Simulation summary

## V2CuSn (P4/mmm)
r²SCAN results
magnetic moment: 0.00 μB per atom

## NiO (R-3m), -1% uniaxial strain parallel to [1-100]
r²SCAN results
magnetic moment: 0.00 μB per atom

## FeBi2 (I4/mcm), 90° spin spiral
GGA-PBEsol results
magnetic moment: 0.00 μB per atom

## ScNi2IrB (P4/mmm)
r²SCAN results
magnetic moment: 0.00 μB per atom

## Ag2NiRhO4 (P2/m)
r²SCAN results
magnetic moment: 0.12 μB per atom

## Zr3V2Ga3 (P63/mcm)
r²SCAN results
magnetic moment: 0.00 μB per atom

## Ca3Mg2Fe(CO3)6 (P-1)
r²SCAN results
magnetic moment: 0.00 μB per atom

## Ni2PdPt3 (P4/mmm)
r²SCAN results
magnetic moment: 0.57 μB per atom

## Co(SO4)F (P-1)
r²SCAN+U results
magnetic moment: 0.00 μB per atom

## CuRhVS4 (Imma)
r²SCAN results
magnetic moment: 0.17 μB per atom

## NiPtSi2 (P21/m)
r²SCAN results
magnetic moment: 0.00 μB per atom

## K2GeVF6 (P-1)
r²SCAN+U results
magnetic moment: 0.30 μB per atom